At the r²SCAN level, ZrNb2Fe9 in R-3m shows a cell volume per atom of 13.6 A^3/atom.
According to r²SCAN, a (001) slab of FeCuSb in P4/nmm (Sb termination above Cu) has an outward displacement of the outermost Sb atoms relative to the slab centre of 0.13 angstrom.
At the MS1 level, In_Ca in Ca2SnO4 in Pbam (1 in 8) (remark: doubtful: it includes the strain energy of another functional's geometry) shows a substitutional energy of 4.92 eV.
At the r²SCAN level, Ti2MoSi6 in C222 shows a wavelength of the reflectance dip of 660 nm and a R at the reflectance dip of 44 %.